Simulation summary

With r2SCAN, we obtain for orthorhombic CaYCu₂Ga₄ [Amm2] an electronic DOS in a window of about ±0.2 eV centered on the Fermi energy of 0.268 states/eV per atom.
Calculations on tetragonal RhNiCu₃Al₅ [P4mm] (+1% biaxial strain in the (100) plane) with HSE06 yield an average volume per atom of 13 Å³ per atom.
With r2SCAN+rVV10, we obtain for monoclinic Tl₂Sc₂TeS₆ [C2/m] (at 300 K) a phonon frequency below which 50% of the heat is carried for a grain size of 100 nm of 79 cm^-1 and a phonon frequency below which 90% of the heat is carried for a grain size of 100 nm of 273 cm^-1.
Calculations on Y6As5S [C2/m] with r2SCAN with the coupling to phonons yield an electronic specific heat coefficient γ calculated with r2SCAN of 5.41 mJ/(mol K²).
Calculations on trigonal Pr₄Ge₂Cl₃ [P3̄m1] with linear response in r2SCAN yield a λ_e-ph of 0.36.
Calculations on monoclinic Sr₂AgGa₂ [C2/m] with r2SCAN yield an ε_2^inter(0.5 eV) of 56, an ε_2^inter(0.75 eV) of 41, an ε_2^inter(1 eV) of 29, an ε_2^inter(1.25 eV) of 20, an ε_2^inter(1.5 eV) of 21 and an ε_2^inter(2 eV) of 14.
Calculations on tetragonal ThCr₂Si₂ [I4/mmm] with r2SCAN yield a shear modulus of 78.1 GPa, a Young's modulus of 191 GPa, a Poisson's coefficient ν of 0.23, a calculated density of 7.25 g/cm3, a hydrostatic bulk modulus of 116 GPa and an elastic anisotropy index Aᵁ of 0.11. When ThCr2Si2 (I4/mmm) is measured, the density is 7.53 g/cm³ (ThCr2Si2 type, X-ray density, X-ray diffraction).
With r2SCAN+rVV10, we obtain for Ba2YScS5 [Cmc21] a mean atoms-in-molecules (AIM) basin volume for Ba of 25.9 Å³, a mean atoms-in-molecules (AIM) basin volume for Y of 14.8 Å³, a mean atoms-in-molecules (AIM) basin volume for Sc of 10.9 Å³ and a mean atoms-in-molecules (AIM) basin volume for S of 31.3 Å³.
With HSE06, we obtain for Bi8In3Nb4PO28 [P2/m] a calculated density of 8.01 g/cm3 and an energy relative to competing phases of 165 meV atom⁻¹.
With HSE06, we obtain for p-type conduction in hexagonal CsNdO₂ [P6₃/mmc] a Seebeck coefficient α for a doping density of 1e+18/cm³ at 600 K of 860 μV K⁻¹, a Seebeck coefficient α for a doping density of 1e+19/cm³ at 600 K of 662 μV K⁻¹, a Seebeck coefficient α for a doping density of 1e+20/cm³ at 600 K of 464 μV K⁻¹ and a Seebeck coefficient α for a doping density of 1e+21/cm³ at 600 K of 273 μV K⁻¹.
With r2SCAN+rVV10, we obtain for PdAs₂ (100) on TiC (100) a work of separation per unit area of 1.72 J/m^2, a shortest film–substrate distance of 1.98 Å and a work function of PdAs₂ minus that of TiC of 0.383 eV.
With r2SCAN, we obtain for Ba3Ga3Ge2 [Cmcm] a partial DOS of Ba 5d states at E_F per eV and Ba atom of 0.34, a partial DOS of Ga 4s states at E_F per eV and Ga atom of 0.024, a partial DOS of Ga 4p states at E_F per eV and Ga atom of 0.24, a partial DOS of Ge 4s states at E_F per eV and Ge atom of 0.014 and a partial DOS of Ge 4p states at E_F per eV and Ge atom of 0.11.
Calculations on FeRhIr4 [Pmmm] with r2SCAN (remark: metallic, and in good metals electrons carry most of the heat) yield a Pugh's ductility index (B/G) of 1.85, a longitudinal elastic wave velocity (v_l) of 5.40 km/s, a shear sound velocity of 3.03 km/s, a mean acoustic wave velocity of 3.37 km/s, a T_D of 418 K and an amorphous limit of the lattice thermal conductivity of 1.1 W/mK.
Calculations on trigonal ZrPt₂Se₆ [P3̄m1] with rVV10 yield an average volume per atom of 23 Å³ per atom.
With r2SCAN+rVV10, we obtain for rhombohedral strontium dithionate (SrS₂O₆) [R3] an E above hull of 138 meV atom⁻¹, a cohesive energy of the solid of 4.68 eV atom⁻¹ and a calculated density of 2.50 g/cm3.
Calculations on monoclinic Na₂PdF₄ [P2₁/c] with r2SCAN yield an elastic tensor component C44 of 17.6 GPa, an elastic tensor component C55 of 13.8 GPa, an elastic tensor component C66 of 20.6 GPa, an elastic tensor component C15 of 1.4 GPa, an elastic tensor component C25 of 3.7 GPa and an elastic tensor component C35 of 8.5 GPa.